| crystal | space group | case | method | r2SCAN superconducting critical temperature from the anisotropic Eliashberg equations with any spin–orbit coupling (SOC) correction applied [K] |
|---|---|---|---|---|
| MoB3 | R-3m | - | anisotropic Eliashberg theory in r2SCAN | 0.0 |
| SrNiSi3 | I4mm | - | anisotropic Eliashberg theory in r2SCAN | 0.9 |
| CoNi2CuSi4 | R-3m, no. 166 | spin-orbit: if heavy | anisotropic Eliashberg theory in r2SCAN | 0.1 |
| LaCuGe2 | Cmcm | - | anisotropic Eliashberg theory in r2SCAN | 0.3 |
| B2 RuAl | - | - | anisotropic Eliashberg theory in r2SCAN | 0.3 |
| LaRuRh2Si2 | Imma, no. 74 | spin-orbit: if heavy | anisotropic Eliashberg theory in r2SCAN | 0.8 |